When CuIrTi6 (Pm-3) is calculated with r²SCAN, the cell volume V is 124.4 Å³, the number of atoms in the cell is 8 and the volume per atom is 15.55 Å³.
When La4N4PdPt (Cmmm) is calculated with SevenNet-l3i5 (machine-learned potential), the unit cell volume is 366.1 Å³, the number of formula units Z is 2 and the volume per atom is 18.31 Å³.
We ran SevenNet-l3i5 (machine-learned potential) on antiperovskite AlCLa3 and found that its volume of the unit cell (Z = 1) is 141.1 Å³.
When Li5BiI4 (C2/m) is calculated with r2SCAN+D4, the volume of the conventional unit cell (Z = 4) is 1080 Å³.
When Y6Al3O2 (I4/mmm) is calculated with r2SCAN+rVV10, the cell volume is 512.2 Å³ and the number of formula units Z is 2.
We ran r2SCAN+rVV10 on BiNbO5 (P2_1/m) and found that its unit cell volume (14 atoms) is 177.0 Å³.
When barium orthothiosilicate (Ba2SiS4) (P2_1/m) is calculated with MACE-MPA-0 (machine-learned potential), the unit cell volume (14 atoms) is 393.8 Å³.
We ran HSE on MgNZr3 (Pmmm) and found that its conventional cell volume (Z = 1) is 95.07 Å³.